Calculated properties

Within HSE, BeSnSb2 (I-42d) is found to have a formation energy from the elements of -0.05 eV/atom.

amorphous Ge33Se67 was studied in r²SCAN with HSE06's shift (remark: a learned potential made the glass; this method failed a lab check: Tauc gap, between like materials), where its theoretical Tauc gap energy ET equals 1.390 eV.

Y2Rh6B (Fm-3m) was studied in r²SCAN, where its N(EF) equals 0.65 per eV per atom.

Mg2TiGeSe6 (R3) was studied in GGA-PBEsol, where its average volume per atom equals 22.2 Å3/atom.

Within r²SCAN, SrIr4P3 (P4/mmm) is found to have a free-carrier plasma energy without interband screening of 4.39 eV, a lowest principal unscreened plasma frequency of 3.17 eV, a lowest plasmon excitation energy of 19.25 eV, a solar absorptivity of the opaque material of 50 %, a visible light transmittance of a 10 nm film of 25 % and a width of the energy range where the principal components of Re ε differ in sign of 0.00 eV.

Within GGA-PBEsol, Zr2NbVN4 (P3m1) is found to have a minimum optical phonon frequency ω_min at the Γ point (imaginary modes negative) of 101.9 cm-1, a phonon contribution to the basal-plane electrical resistivity at 300 K of 66.45 uOhm cm, a c-axis ρe-ph at 300 K of 50.47 uOhm cm, an electron-phonon mass enhancement parameter λ of 0.683 and an electronic mean free path at T = 300 K of 3.102 nm.

MgZnS2 (Cm) was studied in r²SCAN, where its mean longitudinal optical phonon energy equals 46 meV.

TlPd2TiO5 (Cmmm) was studied in r²SCAN, where its average volume per atom equals 12.8 Å3/atom.

Within r²SCAN, Mg4CdZnSe6 (P2/m) is found to have a theoretical smallest direct gap of 1.447 eV.

Within r²SCAN+rVV10 with HSE06 band edges, Cu3NbSe4(110)/AlGaAs2(112) [zincblende (110)] is found to have a valence band discontinuity ΔEv (positive if higher in Cu3NbSe4) of -0.37 eV and a conduction band discontinuity ΔEc (positive if higher in Cu3NbSe4) of 0.03 eV.

Ca2Rh2In3Sn (Cm) was studied in r²SCAN, where its intensity reflection coefficient at 450 nm equals 46 %, its intensity reflection coefficient at 550 nm equals 45 %, its intensity reflection coefficient at 633 nm equals 51 % and its intensity reflection coefficient at 650 nm equals 53 %.

Within G0W0 with spin-orbit coupling, HfGe2O6 (P4_2/mnm) is found to have a theoretical electronic band gap of 4.93 eV.

CaBiO3 (C2/c) was studied in r²SCAN, where its G-modulus equals 49.2 GPa, its Young's modulus equals 130 GPa, its Poisson's ratio equals 0.32, its crystallographic density Dx equals 6.77 g/cm^3, its bulk modulus B equals 120 GPa and its elastic anisotropy index Aᵁ equals 0.42.

Y2Au5Zn3 (Cmc2_1) was studied in r²SCAN, where its N(EF) equals 0.42 per eV per atom.

Ba3Sb2S4Te2 (R-3m) was studied in rVV10, where its minimum optical phonon frequency ω_min at the Γ point (imaginary modes negative) equals 22.26 cm-1.

BaSrSb4 (Pm) was studied in r²SCAN+rVV10, where its absorption cross section per unit volume of a small sphere in water from 400 to 700 nm equals 11 μm²/μm³ and its absorption cross section per unit volume of a small sphere in water from 700 to 1350 nm equals 3.4 μm²/μm³.